Computed values

| crystal | symmetry | lab value | method | result |
|---|---|---|---|---|
| B1 LiCl | - | formation enthalpy = -408.27 kJ/mol, or -2.1157 eV/atom (powder, 298.15 K, solution calorimetry) | r²SCAN0 | formation energy from the elements -2.1 eV atom⁻¹ |
| rubidium copper chloride (Rb5CuCl6) | C2/m | - | r²SCAN+rVV10 | energy above the convex hull 86 meV per atom; cohesive energy 3.28 eV atom⁻¹; D_calc 2.93 g/cm³ |